First-principles data

Br$_2$CdCl$_2$Na$_2$ (#65) by r2SCAN+rVV10 -> nearest-neighbour bond length d(Cd–Cl) 2.67 Å, nearest-neighbour bond length d(Cd–Br) 2.77 Å, nearest-neighbour bond length d(Na–Cl) 2.78 Å